First-principles data

Crystal & Space group & Functional & Remark & Result \\
\hline
elpasolite cesium sodium lanthanum chloride & - & PET-MAD-S 1.6 (machine-learned potential) & - & volume of the unit cell 1324 Å³; number of formula units Z 4 \\
NaAlSn2O6 & R3 & hybrid DFT (HSE06) & - & volume of the unit cell (hexagonal axes, Z = 3) 333.8 Å³ \\
tetragonal GeSc$_{2}$Se$_{2}$Te$_{2}$ & I$\bar{4}$m2, no. 119 & WC & - & volume of the unit cell 351.5 Å³; number of formula units Z 2; volume per atom 25.11 Å³ \\
monoclinic MnS$_{6}$F$_{2}$ & C2/m, no. 12 & rVV10 & not the ground state & volume of the unit cell (18 atoms) 341.9 Å³ \\